Li4CdO3 [#44] was studied in DFT (r2SCAN), where its cell volume V equals 167.8 Å³ and its number of formula units Z equals 2. Within MACE-MPA-0 (machine-learned potential), FeSi-type RuSi [#198] is found to have a cell volume V (8 atoms) of 105.3 Å³ and a volume per atom of 13.16 Å³. Within r2SCAN+rVV10, Zr2GeTe [#160] is found to have a cell volume V (hexagonal axes, Z = 3) of 269.8 Å³. Within DFT (r2SCAN), ZrMn2Pd8 [#12] is found to have a cell volume V of 338.1 Å³ and a number of formula units Z of 2. Na2FeCuAs2 [#72] was studied in r2SCAN+rVV10, where its cell volume V (Z = 4) equals 443.5 Å³ and its volume per atom equals 18.48 Å³. Within rev-vdW-DF2, GeSi3C4 [#25] is found to have a cell volume V (8 atoms) of 90.89 Å³. Within PET-OMAD-S (machine-learned potential), Mo4W5Ir3Pt3Al9 [#1] is found to have a cell volume V (24 atoms) of 356.4 Å³. InGa [#187] was studied in DFT (r2SCAN), where its cell volume V (2 atoms) equals 45.27 Å³. Within DFT (r2SCAN), Pb2IrBiO6 [#148] is found to have a cell volume V (hexagonal axes) of 434.4 Å³ and a number of atoms in the cell of 30. CuAgF2 [#51] was studied in DFT (PBEsol), where its cell volume V equals 96.45 Å³ and its number of atoms in the cell equals 8. KZn(BH4)Cl2 [#11] was studied in DFT (r2SCAN), where its cell volume V equals 311.4 Å³ and its number of atoms in the cell equals 18. LaAgSb2O5 [#7] was studied in r2SCAN+rVV10, where its cell volume V equals 290.5 Å³ and its number of formula units Z equals 2. NaLi2AcP2 [#164] was studied in r2SCANh, where its cell volume V equals 121.4 Å³ and its number of formula units Z equals 1. Within DFT (r2SCAN), wurtzite MgO [P63mc] is found to have a cell volume V (Z = 2) of 46.93 Å³. InAl3Te4 [P63mc] was studied in PBEsol+D3(BJ), where its cell volume V equals 475.1 Å³ and its number of formula units Z equals 2. Ti3RuAl3Sn2 [#189] was studied in MACE-MPA-0 (machine-learned potential), where its cell volume V (Z = 1) equals 160.2 Å³ and its volume per atom equals 17.80 Å³.